## BeGeAsP [I212121]
r2SCAN results
vibrational contribution to the entropy at 50 K: 6.0 J/(mol K)
vibrational contribution to the entropy at 100 K: 23.6 J/(mol K)
vibrational contribution to the entropy at 200 K: 60.0 J/(mol K)
vibrational contribution to the entropy at 298 K: 90.0 J/(mol K)
vibrational contribution to the entropy at 600 K: 152.8 J/(mol K)
vibrational contribution to the entropy at 1000 K: 202.0 J/(mol K)

## Sr3CuFe2O8 [Pmm2]
r2SCAN+U results
vibrational contribution to the entropy at 50 K: 20 J/(mol K)
vibrational contribution to the entropy at 100 K: 81 J/(mol K)
vibrational contribution to the entropy at 200 K: 216 J/(mol K)
vibrational contribution to the entropy at 298 K: 325 J/(mol K)
vibrational contribution to the entropy at 600 K: 546 J/(mol K)
vibrational contribution to the entropy at 1000 K: 720 J/(mol K)

## BiAlS3 [P21/c]
r2SCAN+rVV10 results
vibrational contribution to the entropy at 50 K: 20.5 J/(mol K)
vibrational contribution to the entropy at 100 K: 52.5 J/(mol K)
vibrational contribution to the entropy at 200 K: 109.0 J/(mol K)
vibrational contribution to the entropy at 298 K: 151.5 J/(mol K)
vibrational contribution to the entropy at 600 K: 233.0 J/(mol K)
vibrational contribution to the entropy at 1000 K: 296.0 J/(mol K)

## CH4N3Rb [Pnma]
r2SCAN+rVV10 results
vibrational contribution to the entropy at 50 K: 18.0 J/(mol K)
vibrational contribution to the entropy at 100 K: 48.6 J/(mol K)
vibrational contribution to the entropy at 200 K: 94.5 J/(mol K)
vibrational contribution to the entropy at 298 K: 130.5 J/(mol K)
vibrational contribution to the entropy at 600 K: 216.9 J/(mol K)
vibrational contribution to the entropy at 1000 K: 300.6 J/(mol K)

## Cu2HfTeSeS [C2/m]
r2SCAN results
vibrational contribution to the entropy at 50 K: 28.2 J/(mol K)
vibrational contribution to the entropy at 100 K: 81.6 J/(mol K)
vibrational contribution to the entropy at 200 K: 163.8 J/(mol K)
vibrational contribution to the entropy at 298 K: 219.0 J/(mol K)
vibrational contribution to the entropy at 600 K: 320.4 J/(mol K)
vibrational contribution to the entropy at 1000 K: 396.0 J/(mol K)

## NaPr(SeO4)2 [P-1]
r2SCAN results
vibrational contribution to the entropy at 50 K: 26 J/(mol K)
vibrational contribution to the entropy at 100 K: 85 J/(mol K)
vibrational contribution to the entropy at 200 K: 190 J/(mol K)
vibrational contribution to the entropy at 298 K: 271 J/(mol K)
vibrational contribution to the entropy at 600 K: 446 J/(mol K)
vibrational contribution to the entropy at 1000 K: 590 J/(mol K)

## beryllium selenide (BeSe) [P42/mnm]
r2SCAN results
vibrational contribution to the entropy at 50 K: 3.4 J/(mol K)
vibrational contribution to the entropy at 100 K: 12.6 J/(mol K)
vibrational contribution to the entropy at 200 K: 30.4 J/(mol K)
vibrational contribution to the entropy at 298 K: 45.0 J/(mol K)
vibrational contribution to the entropy at 600 K: 75.8 J/(mol K)
vibrational contribution to the entropy at 1000 K: 100.2 J/(mol K)

## graphite (carbon) (C) [P63/mmc]
r2SCAN+rVV10 results
vibrational contribution to the entropy at 50 K: 0.3 J/(mol K)
vibrational contribution to the entropy at 100 K: 0.9 J/(mol K)
vibrational contribution to the entropy at 200 K: 3.0 J/(mol K)
vibrational contribution to the entropy at 298 K: 5.7 J/(mol K)
vibrational contribution to the entropy at 600 K: 14.3 J/(mol K)
vibrational contribution to the entropy at 1000 K: 23.9 J/(mol K)
measured: standard entropy = 5.69 J/(mol K) (graphite, 298 K)